First-principles data

Y5PS5 (C2/m) / DFT (r2SCAN) / energy above the hull (EAH): 0.0 meV atom⁻¹ / cohesive energy Ec: 5.83 eV atom⁻¹ / DOS at EF: 0.27 per eV per atom / bare Sommerfeld coefficient: 6.9 mJ/(mol K²) / mass density: 4.11 g/cc
Ta3VCr7Al (P3m1) / DFT (r2SCAN) / energy above the hull (EAH): 155 meV atom⁻¹ / cohesive energy Ec: 4.66 eV atom⁻¹ / DOS at EF: 0.66 per eV per atom / bare Sommerfeld coefficient: 18.7 mJ/(mol K²) / mass density: 10.04 g/cc / formation energy E_f calculated with spin–orbit coupling (SOC): 0.052 eV atom⁻¹